At the r2SCAN+SOC level, BeZn2PbTe4 (P-42m) shows a cell volume of 249.6 Å³ and a number of formula units Z of 1.
At the r2SCAN+D3(BJ) level, Nb5Se2 (I4/mmm) shows a conventional cell volume (14 atoms) of 260.9 Å³.